Computed values

At the BEEF-vdW level, CuRh5Fe2 [I4/mmm] shows a net magnetization of 0.0 μB/atom.
At the r2SCAN+rVV10 level, a lanthanum bismuthide (100) [Fm-3m]/lutetium nitride (100) [Fm-3m] stack (remark: this method failed a lab check: work of separation) shows an ideal work of separation of 0.964 J/m2.